Compound	Symmetry	Theory	Result
tetragonal CrNi<sub>12</sub>Zn<sub>3</sub>	P4/mmm, tetragonal	r²SCAN	Cr 3d projected DOS at the Fermi level (states/eV per Cr atom) 1.09; Ni 3d projected DOS at the Fermi level (states/eV per Ni atom) 0.80; Zn 3d projected DOS at the Fermi level (states/eV per Zn atom) 0.020
cubic La<sub>3</sub>Sb<sub>3</sub>Sr	P2<sub>1</sub>3, cubic	r2SCAN+rVV10	Sr 4d projected DOS at the Fermi level (states/eV per Sr atom) 0.44; La 5d projected DOS at the Fermi level (states/eV per La atom) 1.04; La 4f projected DOS at the Fermi level (states/eV per La atom) 0.11; Sb 5s projected DOS at the Fermi level (states/eV per Sb atom) 0.007; Sb 5p projected DOS at the Fermi level (states/eV per Sb atom) 0.11
Ti2Fe3Si	P63/mmc	r²SCAN	Ti 3d projected DOS at the Fermi level (states/eV per Ti atom) 0.47; Fe 3d projected DOS at the Fermi level (states/eV per Fe atom) 0.25; Si 3p projected DOS at the Fermi level (states/eV per Si atom) 0.15
LaPtIn2	Cmcm	r²SCAN	La 5d projected DOS at the Fermi level (states/eV per La atom) 1.05; La 4f projected DOS at the Fermi level (states/eV per La atom) 0.076; Pt 5d projected DOS at the Fermi level (states/eV per Pt atom) 0.16; In 5s projected DOS at the Fermi level (states/eV per In atom) 0.062; In 5p projected DOS at the Fermi level (states/eV per In atom) 0.52
Sr2PtZn3Sn4	P-4m2	r²SCAN	Sr 4d projected DOS at the Fermi level (states/eV per Sr atom) 0.33; Pt 5d projected DOS at the Fermi level (states/eV per Pt atom) 0.34; Zn 3d projected DOS at the Fermi level (states/eV per Zn atom) 0.010; Sn 5s projected DOS at the Fermi level (states/eV per Sn atom) 0.050; Sn 5p projected DOS at the Fermi level (states/eV per Sn atom) 0.41
orthorhombic La<sub>5</sub>Sb<sub>2</sub>Si<sub>2</sub>	Cmce, orthorhombic	r2SCAN+rVV10	La 5d projected DOS at the Fermi level (states/eV per La atom) 0.96; La 4f projected DOS at the Fermi level (states/eV per La atom) 0.072; Si 3p projected DOS at the Fermi level (states/eV per Si atom) 0.15; Sb 5s projected DOS at the Fermi level (states/eV per Sb atom) 0.010; Sb 5p projected DOS at the Fermi level (states/eV per Sb atom) 0.097
monoclinic As<sub>6</sub>Ca<sub>3</sub>Sc<sub>2</sub>Zr	C2/m, monoclinic	r²SCAN	Ca 3d projected DOS at the Fermi level (states/eV per Ca atom) 0.17; Sc 3d projected DOS at the Fermi level (states/eV per Sc atom) 0.17; Zr 4d projected DOS at the Fermi level (states/eV per Zr atom) 0.18; As 4s projected DOS at the Fermi level (states/eV per As atom) 0.004; As 4p projected DOS at the Fermi level (states/eV per As atom) 0.53
trigonal Mo<sub>3</sub>S<sub>4</sub>Te<sub>2</sub>	P3m1, trigonal	r2SCAN+rVV10	Mo 4d projected DOS at the Fermi level (states/eV per Mo atom) 0.12; Te 5s projected DOS at the Fermi level (states/eV per Te atom) 0.00; Te 5p projected DOS at the Fermi level (states/eV per Te atom) 0.18; S 3p projected DOS at the Fermi level (states/eV per S atom) 0.010